[r2SCAN+rVV10] BaIrSi (P4/nmm): C11 = 141 GPa, C12 = 41.3 GPa, C13 = 14.0 GPa, C33 = 28.4 GPa, C44 = 9.0 GPa, C66 = 74.3 GPa
[DFT (r2SCAN)] C6ClLa2N6O6Rb (P6_3/m): C11 = 166 GPa, C12 = 60.8 GPa, C13 = 25.0 GPa, C33 = 60.7 GPa, C44 = 10.5 GPa
[r2SCAN+rVV10] C8H14N4O (P-1): C44 = 4.5 GPa, C55 = 8.0 GPa, C66 = 8.1 GPa, C14 = -1.1 GPa, C15 = 2.7 GPa, C16 = -4.9 GPa
[DFT (r2SCAN)] Ir2Si (Fm-3m): C11 = 483 GPa, C12 = 173 GPa, C44 = 40.6 GPa
[DFT (r2SCAN)] BaF2O5TeW (P2_1/c): C46 = -2.2 GPa
[DFT (r2SCAN)] AgMgSc4 (P4/mmm): C11 = 105 GPa, C12 = 28.6 GPa, C13 = 51.7 GPa, C33 = 67.2 GPa, C44 = 53.4 GPa, C66 = 30.7 GPa
[DFT (r2SCAN)] AlCrMnTi (F-43m): C11 = 229 GPa, C12 = 94.7 GPa, C44 = 119 GPa
[DFT (r2SCAN)] Hf2CoSb (P21/m): C11 = 237 GPa, C12 = 72.6 GPa, C13 = 83.5 GPa, C22 = 185 GPa, C23 = 103 GPa, C33 = 188 GPa
[DFT (r2SCAN)] Ni4Sb3Te5 (R3): C11 = 143 GPa, C12 = 48.8 GPa, C13 = 58.8 GPa, C33 = 136 GPa, C44 = 53.5 GPa, C14 = 5.4 GPa
[DFT (r2SCAN)] BaLa5Zn6 (Cmmm): C11 = 80.0 GPa, C12 = 17.7 GPa, C13 = 32.1 GPa, C22 = 79.6 GPa, C23 = 32.1 GPa, C33 = 65.0 GPa
[r2SCAN+rVV10] BiAs3Se6 (P21/m): C44 = 5.4 GPa, C55 = 11.3 GPa, C66 = 29.0 GPa, C15 = 8.3 GPa, C25 = 5.2 GPa, C35 = -4.9 GPa
[DFT (r2SCAN)] AlCaPd (Pbcm): C44 = 59.7 GPa, C55 = 28.0 GPa, C66 = 17.6 GPa